Calculated properties

orthorhombic Cs2AgBi in Cmcm, #63; DFT (PBE); unit cell volume 738.3 Å³; number of atoms in the cell 16
Ni3Si5Sb in P3m1; DFT (PBEsol); unit cell volume 131.1 Å³; number of formula units Z 1
rhombohedral Pb2GeCl6 in R-3m, #166; r2SCAN+rVV10; unit cell volume (hexagonal axes, Z = 3) 778.8 Å³
cubic SnSi2 in Fm-3m, #225; r2SCAN meta-GGA; unit cell volume (Z = 4) 276.1 Å³
cubic VRe in Pm-3m, #221; revTPSS; unit cell volume 27.26 Å³; number of formula units Z 1
cubic V6FeSi in Pm-3, #200; r2SCAN meta-GGA; unit cell volume (8 atoms) 100.8 Å³
monoclinic Fe5CrO8 in P2/m, #10; PBE+U; unit cell volume 311.4 Å³; number of atoms in the cell 28
PtNiGeSi in Pmc21; DFT (PBE); unit cell volume (8 atoms) 116.7 Å³
orthorhombic CdHgSe2 in Pmn21, #31; PET-MAD-S 1.6 (machine-learned potential); unit cell volume 234.6 Å³; number of atoms in the cell 8
monoclinic AmAt2·2H2O in C2/c, #15; r2SCAN meta-GGA; unit cell volume 656.3 Å³; number of formula units Z 4
trigonal ThZnSbP in P3m1, #156; HSE06 hybrid DFT; unit cell volume 110.7 Å³; number of formula units Z 1
hexagonal Ag3Au in P63/mmc, #194; DFT (PBEsol); unit cell volume (8 atoms) 134.1 Å³; volume per atom 16.76 Å³
monoclinic Zn2(NH2)F3 in P21/m, #11; r2SCAN+rVV10; unit cell volume 173.4 Å³; number of formula units Z 2
monoclinic MgGa2S2Te2 in C2, #5; r2SCAN meta-GGA; unit cell volume (Z = 2) 381.9 Å³
CsRb2ReO4 in P-42c; r2SCAN meta-GGA; unit cell volume (Z = 2) 354.7 Å³
VRh3 in Pm-3m; DFT (PBEsol); unit cell volume 53.38 Å³; number of atoms in the cell 4
cubic Ta6AuPd in Pm-3, #200; SevenNet-l3i5 (machine-learned potential); unit cell volume (Z = 1) 143.2 Å³; volume per atom 17.90 Å³
hexagonal ZrPdSn in P63/mmc, #194; r2SCAN meta-GGA; unit cell volume (Z = 2) 115.8 Å³; volume per atom 19.30 Å³
hexagonal ScBC in P63/mmc, #194; r2SCAN+rVV10; unit cell volume (6 atoms) 53.34 Å³; volume per atom 8.890 Å³
Ba2S3 in I41md; HSEsol; unit cell volume 556.2 Å³; number of formula units Z 4; volume per atom 27.81 Å³
L12 LaSn3 in Pm-3m; MS1; unit cell volume (4 atoms) 107.1 Å³; volume per atom 26.78 Å³
SbTeI in P-4m2; r2SCAN+D4; unit cell volume (Z = 4) 447.1 Å³
GdIr2 in Fd-3m; HSE06+D3; unit cell volume 413.0 Å³; number of formula units Z 8
cubic CoCu4In in F-43m, #216; r2SCAN meta-GGA (remark: doubtful: the cells may be in different spin or electronic states, so their differences needn't come from the stated change); unit cell volume (24 atoms) 315.6 Å³